Calculated properties

formula, symmetry, functional, remark, bulk over shear modulus, longitudinal sound speed [km/s], transverse sound speed [km/s], mean sound speed [km/s], Debye temperature [K], minimum lattice thermal conductivity [W/(m K)]
Ca3Mg2Zn7, R-3m, r2SCAN, "metallic, and in good metals electrons carry most of the heat", 1.60, 4.67, 2.73, 3.03, 334, 0.77
tetragonal V2MnFe, P4/mmm, r2SCAN, "metallic, and in good metals electrons carry most of the heat", 1.16, 5.99, 3.80, 4.18, 525, 1.3
orthorhombic LaMgNiIn3, Pmma, r2SCAN, "metallic, and in good metals electrons carry most of the heat", 1.63, 4.22, 2.45, 2.72, 288, 0.64
tetragonal Nb2AlSb3, P-4m2, r2SCAN, "metallic, and in good metals electrons carry most of the heat", 1.44, 5.49, 3.30, 3.65, 397, 0.90
trigonal BaRhSbO6, P312, r2SCAN, -, 2.51, 5.13, 2.62, 2.93, 351, 0.93
trigonal La6Co2Pd, P-31m, r2SCAN+rVV10, "metallic, and in good metals electrons carry most of the heat", 3.07, 2.13, 1.01, 1.14, 107, 0.23
tetragonal La2Ni3PdSi4, P-4m2, r2SCAN, "metallic, and in good metals electrons carry most of the heat", 2.06, 5.63, 3.05, 3.41, 398, 1.0
Ho4O4(BO3)Cl, P21/c, r2SCAN, -, 2.37, 5.07, 2.64, 2.95, 367, 1.0